- TiAuGa2 (P4/mmm), (111) surface: DFT-r2SCAN adsorption energy of CO by r2SCAN -1.53 eV